First-principles data

r2SCAN+U run on SrMnTeO6 in P312 finished: conventional cell volume = 121.3 Å³, number of formula units Z = 1
PBEsol run on corundum-type Ti2O3 in R-3c finished: unit cell volume (hexagonal axes, 30 atoms) = 305.8 Å³